{"compound": "rhombohedral NbSeBr", "space_group": "R3m, No. 160", "method": "r2SCAN", "net magnetization [μB/atom]": 0.17}
{"compound": "hexagonal Ru3Hf3SiP2", "space_group": "P-62m, No. 189", "method": "r2SCAN", "DOS at E_F [per eV per atom]": 0.45}